Simulation summary

Ga$_2$Al$_3$O$_8$ in C2/m was studied in DFT-r2SCAN, where its C11 equals 309 GPa, its C12 equals 135 GPa, its C13 equals 129 GPa, its C22 equals 373 GPa, its C23 equals 103 GPa and its C33 equals 328 GPa.
Within DFT-r2SCAN, Mg2PdGa3 in Pmm2 is found to have an absorption cross section per unit volume of a small sphere in water from 400 to 700 nm of 12 μm²/μm³ and an absorption cross section per unit volume of a small sphere in water from 700 to 1350 nm of 2.8 μm²/μm³.
CoPt$_5$ in P4/mmm was studied in DFT-PBEsol, where its λ$_{ep}$ (minority spin) equals 0.62 and its transport EPC parameter in the minority spin channel equals 0.65.
Y$_6$PdZn$_5$ in Immm was studied in DFT-r2SCAN, where its minimum Y–Pd interatomic distance equals 3.04 Å and its minimum Y–Zn interatomic distance equals 3.04 Å.